First-principles data

monoclinic Sc6SnSe3S2 in C2/m was studied in r²SCAN, where its cell volume V equals 488.9 Å³, its number of atoms in the cell equals 24 and its volume per atom equals 20.37 Å³.
rhombohedral SrIn2SnO6 in R3 was studied in SevenNet-l3i5 (machine-learned potential), where its volume of the unit cell (hexagonal axes, 30 atoms) equals 425.6 Å³ and its volume per atom equals 14.19 Å³.
Within r²SCAN, Ag in Fm-3m is found to have a unit-cell volume (4 atoms) of 69.19 Å³ and a volume per atom of 17.30 Å³.
trigonal In2GaAlP4 in P3m1 was studied in GAM, where its conventional cell volume (8 atoms) equals 187.2 Å³.
orthorhombic Ta2WMo2 in Fmm2 was studied in PET-MAD-S 1.6 (machine-learned potential), where its cell volume V (Z = 4) equals 331.6 Å³.
Within GGA-PBEsol, tetragonal HfZrSn2S8 in I-4m2 is found to have a unit cell volume of 556.9 Å³, a number of formula units Z of 2 and a volume per atom of 23.20 Å³.
RhI3 in C2/m was studied in r2SCAN+rVV10, where its unit cell volume equals 523.5 Å³, its number of atoms in the cell equals 16 and its volume per atom equals 32.72 Å³.
triclinic Cu7CoW8O32 in P1 was studied in r²SCAN, where its unit cell volume equals 529.9 Å³ and its number of atoms in the cell equals 48.
tetragonal In2Ga2AlP5 in I-4m2 was studied in GGA-PBEsol, where its volume of the conventional unit cell equals 443.1 Å³ and its number of formula units Z equals 2.
Within LDA, tetragonal Mg2Cd3Te5 in I-4m2 is found to have a volume of the unit cell of 653.4 Å³, a number of formula units Z of 2 and a volume per atom of 32.67 Å³.
monoclinic RuRh2Co2Al5 in P2/m was studied in r²SCAN, where its cell volume equals 124.7 Å³ and its number of atoms in the cell equals 10.
In3Ga2P3As2 in R3m was studied in GGA-PBE, where its unit cell volume (hexagonal axes, 30 atoms) equals 769.5 Å³ and its volume per atom equals 25.65 Å³.
tetragonal MgScNO in P4/mmm was studied in WC, where its conventional cell volume equals 41.90 Å³, its number of formula units Z equals 1 and its volume per atom equals 10.47 Å³.
triclinic CoNiV4Se8 in P-1 was studied in GGA-PBEsol, where its unit cell volume (14 atoms) equals 227.0 Å³.
Within r2SCAN+rVV10, rhombohedral WS2 is found to have a cell volume (hexagonal axes) of 163.2 Å³ and a number of atoms in the cell of 9.
Within rVV10, trigonal MoCl6 in P-31m is found to have a volume of the conventional unit cell (Z = 1) of 171.9 Å³.